crystal, symmetry, functional, remark, K/μ, P-wave velocity V_P [km s⁻¹], v_t [km s⁻¹], Debye velocity [km s⁻¹], Θ_D [K], "κ_L,min [W/(m·K)]", experiment
γ-BiB3O6, -, r2SCAN, -, 1.29, 6.90, 4.26, 4.70, 670, 2.0, -
orthorhombic Ga2S3, "Imm2, #44", r2SCAN, -, 1.49, 4.42, 2.63, 2.91, 309, 0.69, -
Rh2IrSe6, C2/m, r2SCAN, "metallic, and in good metals electrons carry most of the heat", 1.90, 4.72, 2.62, 2.92, 324, 0.77, -
Ruddlesden–Popper TiLaLiO4, -, r2SCAN, -, 2.15, 6.46, 3.46, 3.87, 499, 1.4, -
hexagonal Zn2Ir3La, "P6/mmm, #191", r2SCAN, "metallic, and in good metals electrons carry most of the heat", 2.46, 4.52, 2.32, 2.60, 298, 0.76, -
norbergite-type Fe3BO6, -, r2SCAN+U, -, 2.10, 8.26, 4.46, 4.98, 697, 2.1, -
C20H26MnN4O12S2, P-1, r2SCAN+rVV10, -, 2.52, 4.79, 2.44, 2.73, 391, 1.2, -
trigonal IrFe8Nb3, "P3m1, #156", r2SCAN, "metallic, and in good metals electrons carry most of the heat", 2.08, 5.49, 2.97, 3.32, 417, 1.1, -
triclinic C5H6N4, "P-1, #2", r2SCAN+rVV10, -, 1.94, 4.16, 2.30, 2.56, 368, 1.1, -
triclinic C12H18BBrN3P, "P-1, #2", r2SCAN+rVV10, -, 2.79, 2.96, 1.46, 1.64, 226, 0.70, -
orthorhombic Ru4TiBa10O20, "Fmm2, #42", r2SCAN, "metallic, and in good metals electrons carry most of the heat", 2.02, 5.36, 2.93, 3.26, 391, 1.0, -
W2As3, C2/m, r2SCAN, "metallic, and in good metals electrons carry most of the heat", 1.69, 4.79, 2.75, 3.06, 351, 0.85, -
monoclinic Cu2Pt2Zr, "C2/m, #12", r2SCAN, "metallic, and in good metals electrons carry most of the heat", 3.97, 4.33, 1.88, 2.13, 257, 0.74, -
tetragonal Mn3Ge, "I4/mmm, #139", r2SCAN, "metallic, and in good metals electrons carry most of the heat", 1.46, 5.52, 3.30, 3.65, 464, 1.2, -
tetragonal Zn4AuCu4, "I4/mmm, #139", r2SCAN, "metallic, and in good metals electrons carry most of the heat", 3.51, 4.32, 1.96, 2.21, 280, 0.83, -
trigonal Cu2CaSrGe2, "P-3m1, #164", r2SCAN, "metallic, and in good metals electrons carry most of the heat", 2.15, 4.38, 2.35, 2.62, 279, 0.64, -
hexagonal PF5, "P63/mmc, #194", r2SCAN+rVV10, -, 1.99, 2.99, 1.64, 1.83, 235, 0.65, -
monoclinic Nb2AgTe4, "Pm, #6", r2SCAN+rVV10, "metallic, and in good metals electrons carry most of the heat", 2.34, 3.46, 1.81, 2.02, 203, 0.45, -
Zn2SiO4-III, Pnma, r2SCAN, -, 2.30, 5.68, 2.98, 3.33, 429, 1.2, "Zn2SiO4 (willemite, R-3): Debye temperature = 815 K (298 K, calorimetric, effective value from heat capacity at room temperature)"
tetragonal Zn4SrBa5, "P4/mmm, #123", r2SCAN, "metallic, and in good metals electrons carry most of the heat", 1.42, 2.81, 1.70, 1.87, 165, 0.30, -
triclinic Mn3NaRb2F12, "P-1, #2", r2SCAN+U, -, 1.76, 4.11, 2.34, 2.60, 314, 0.80, -
tetragonal BeMgSi2As4, "I-4, #82", r2SCAN, -, 1.68, 5.87, 3.38, 3.75, 404, 0.92, -
cubic Fe6MnV, "Pm-3, #200", r2SCAN, "metallic, and in good metals electrons carry most of the heat", 1.53, 6.01, 3.55, 3.93, 509, 1.4, -
monoclinic C5H13N3O5, "P21, #4", r2SCAN+rVV10, -, 2.36, 4.63, 2.41, 2.69, 398, 1.3, -